Calculated properties

Compound; Space group; System; Functional; Remark; Result
Ag2HgSiS4; No. 31; point defect S_Si; r2SCAN with HSE06 band edges; -; "unpaired electrons (charge +2) 0.00; unpaired electrons (charge +1) 1; unpaired electrons (charge 0) 0.00; unpaired electrons (charge -2) 0.00"
hexagonal boron nitride; -; point defect Ba_B; r2SCAN+rVV10 with HSE06 band edges; -; "unpaired electrons (charge +1) 2; unpaired electrons (charge 0) 1; unpaired electrons (charge -1) 0.00"
Mg2Al2Se5; No. 164; point defect Si_Al; r2SCAN+rVV10 with HSE06 band edges; -; "unpaired electrons (charge +1) 0.00; unpaired electrons (charge 0) 1; unpaired electrons (charge -1) 0.00"
Cu2MgSiTe4; No. 121; point defect P_Si; r2SCAN+rVV10 with HSE06 band edges; -; "unpaired electrons (charge +1) 0.00; unpaired electrons (charge 0) 1; unpaired electrons (charge -1) 0.00"
CaH2P2O7; C2/c; H vacancy; r2SCAN with HSE06 band edges; further charges may be stable; "unpaired electrons (charge 0) 1; unpaired electrons (charge -1) 0.00"
lithium tantalate; No. 62; point defect N_O, crystallographic site 8d, x/a = 0.2, y/b = 0.6, z/c = 0.71; r2SCAN with HSE06 band edges; -; "unpaired electrons (charge +3) 0.00; unpaired electrons (charge +2) 1; unpaired electrons (charge +1) 0.00; unpaired electrons (charge 0) 1; unpaired electrons (charge -1) 0.00"
LiZn(CO3)(OH); Pmn21; interstitial Li; r2SCAN with HSE06 band edges; further charges may be stable; "unpaired electrons (charge +1) 0.00; unpaired electrons (charge 0) 1"
low-temperature La2WO6; -; point defect La_i; r2SCAN with HSE06 band edges; further charges may be stable; "unpaired electrons (charge +3) 0.00; unpaired electrons (charge +2) 1; unpaired electrons (charge 0) 1"
rock-salt calcium selenide; No. 225; point defect V_Se; r2SCAN+rVV10 with HSE06 band edges; further charges may be stable; "unpaired electrons (charge +2) 0.00; unpaired electrons (charge +1) 1; unpaired electrons (charge 0) 0.00"
BiInSe3; No. 160; point defect Fe_In; r2SCAN+rVV10 with HSE06 band edges; -; "unpaired electrons (charge 0) 5; unpaired electrons (charge -1) 4"
Ca4NiO6; No. 167; point defect Mn_Ni; r2SCAN with HSE06 band edges; further charges may be stable; unpaired electrons (charge 0) 3
beta-beryllium oxide; -; point defect Cu_Be; r2SCAN with HSE06 band edges; further charges may be stable; "unpaired electrons (charge +1) 2; unpaired electrons (charge 0) 1; unpaired electrons (charge -1) 0.00; unpaired electrons (charge -3) 0.00"